Calculated properties

| crystal | space group | functional | result |
|---|---|---|---|
| LaAgAs$_2$ | Pbcm | DFT-r2SCAN | cell volume (Z = 8) 737.0 Å³ |
| tetragonal copper cadmium germanium selenide | - | DFT-HSE06 | cell volume (Z = 2) 374.1 Å³; volume per atom 23.38 Å³ |